DFT results

compound & space group & functional & remark & B/G ratio & longitudinal wave velocity [km s⁻¹] & shear sound velocity [km s⁻¹] & vm [km s⁻¹] & Debye temperature TD [K] & minimum lattice thermal conductivity [W/(m K)] & experimental value \\
\hline
ScNi4Rh & F-43m & r²SCAN & metallic, and in good metals electrons carry most of the heat & 2.08 & 6.02 & 3.26 & 3.64 & 467 & 1.3 & - \\
Ca3K2O10Si3 & C2/c, no. 15 & r²SCAN & - & 1.63 & 6.96 & 4.05 & 4.49 & 566 & 1.5 & - \\
CoO8P2V & P21/m, no. 11 & r2SCAN+U & - & 1.26 & 5.95 & 3.69 & 4.07 & 538 & 1.5 & - \\
Cr2Se4Zr & C2/m, no. 12 & r²SCAN & metallic, and in good metals electrons carry most of the heat & 1.88 & 4.58 & 2.56 & 2.85 & 305 & 0.70 & - \\
BrInTe & P21/c, no. 14 & r2SCAN+rVV10 & - & 2.00 & 2.39 & 1.31 & 1.46 & 133 & 0.26 & - \\
AuBa8Ga2 & C2/m, no. 12 & r²SCAN & metallic, and in good metals electrons carry most of the heat & 1.87 & 2.27 & 1.27 & 1.41 & 120 & 0.22 & - \\
Ta3WIr4 & Pmmm & r²SCAN & metallic, and in good metals electrons carry most of the heat & 2.21 & 4.98 & 2.64 & 2.95 & 352 & 0.91 & - \\
CeFe4As12 & Im-3 & r²SCAN & metallic, and in good metals electrons carry most of the heat & 1.22 & 5.97 & 3.73 & 4.11 & 480 & 1.1 & - \\
CdS4Y2 thiospinel & - & r2SCAN+rVV10 & - & 3.00 & 5.06 & 2.43 & 2.73 & 278 & 0.64 & - \\
Pt9RhSn2 & P4/mmm, no. 123 & r²SCAN & metallic, and in good metals electrons carry most of the heat & 3.81 & 4.12 & 1.81 & 2.05 & 242 & 0.68 & - \\
AlAs4Ca3Na3 & P63mc, no. 186 & r2SCAN+rVV10 & - & 1.74 & 4.83 & 2.76 & 3.07 & 313 & 0.68 & - \\
Al5Ba4CaSn & P-6m2, no. 187 & r²SCAN & metallic, and in good metals electrons carry most of the heat & 1.42 & 4.00 & 2.41 & 2.67 & 254 & 0.50 & - \\
CrMoNbTa & F-43m, no. 216 & r²SCAN & metallic, and in good metals electrons carry most of the heat & 2.23 & 5.26 & 2.79 & 3.11 & 369 & 0.95 & - \\
CuS2Sr & Cmcm, no. 63 & r²SCAN & metallic, and in good metals electrons carry most of the heat & 2.19 & 4.66 & 2.48 & 2.77 & 290 & 0.66 & - \\
Au2GeS3 & Cmc21, no. 36 & r2SCAN+rVV10 & - & 2.04 & 2.50 & 1.36 & 1.52 & 159 & 0.36 & - \\
Cu2MnSSe3Sn & Cm, no. 8 & r²SCAN & - & 2.79 & 4.24 & 2.09 & 2.35 & 246 & 0.58 & - \\
GdSi2 & P6/mmm & r²SCAN & metallic, and in good metals electrons carry most of the heat & 2.35 & 4.77 & 2.48 & 2.78 & 308 & 0.75 & - \\
one-dimensional long-period superstructure Cu3Pd & P4/mmm, no. 123 & r²SCAN & metallic, and in good metals electrons carry most of the heat & 2.93 & 4.97 & 2.41 & 2.71 & 348 & 1.0 & Cu3Pd (Fm-3m): Debye temperature 323 K (calorimetric, disordered) \\
BaIn2F8 & C2/m & r²SCAN & - & 2.84 & 5.06 & 2.48 & 2.78 & 353 & 1.0 & - \\
AuSn2Sr2Zn & P-6m2, no. 187 & r²SCAN & metallic, and in good metals electrons carry most of the heat & 1.82 & 3.49 & 1.97 & 2.19 & 212 & 0.44 & - \\
CoFe3Hf2 & R-3m, no. 166 & r²SCAN & metallic, and in good metals electrons carry most of the heat & 1.84 & 4.98 & 2.80 & 3.11 & 381 & 1.0 & - \\
O6Ta2Zn & Pbcn, no. 60 & r²SCAN & - & 2.56 & 5.70 & 2.89 & 3.24 & 429 & 1.3 & - \\
AlBiCa2O6 & P21/c, no. 14 & r²SCAN & - & 1.84 & 6.88 & 3.86 & 4.30 & 563 & 1.6 & - \\
ordered Ta0.5Nb0.5Rh & P4/mmm, no. 123 & r²SCAN & metallic, and in good metals electrons carry most of the heat & 2.92 & 5.30 & 2.57 & 2.89 & 344 & 0.93 & - \\
AgZn3 & Pmm2 & r²SCAN & metallic, and in good metals electrons carry most of the heat & 2.22 & 4.37 & 2.32 & 2.59 & 313 & 0.83 & - \\
Ba2PtAg2 & C2/m & r²SCAN & metallic, and in good metals electrons carry most of the heat & 2.49 & 2.75 & 1.40 & 1.57 & 149 & 0.31 & - \\
Sr3SbAs & P21/c & r2SCAN+rVV10 & - & 1.79 & 3.69 & 2.09 & 2.32 & 211 & 0.41 & - \\
AgCa4Zn3 & Pmm2, no. 25 & r²SCAN & metallic, and in good metals electrons carry most of the heat & 2.39 & 3.91 & 2.02 & 2.26 & 226 & 0.50 & - \\
LaPPd2Pt & P4/nmm, no. 129 & r²SCAN & metallic, and in good metals electrons carry most of the heat & 2.77 & 4.44 & 2.19 & 2.46 & 277 & 0.70 & - \\
La3Ru2Zn9 & Immm & r²SCAN & metallic, and in good metals electrons carry most of the heat & 2.55 & 3.82 & 1.94 & 2.17 & 243 & 0.60 & - \\
GaMoTi & I4/mmm, no. 139 & r²SCAN & metallic, and in good metals electrons carry most of the heat & 3.11 & 5.63 & 2.67 & 3.00 & 354 & 0.96 & - \\
Sc5IrAg4 & P4/mmm & r²SCAN & metallic, and in good metals electrons carry most of the heat & 3.26 & 4.39 & 2.05 & 2.31 & 257 & 0.66 & - \\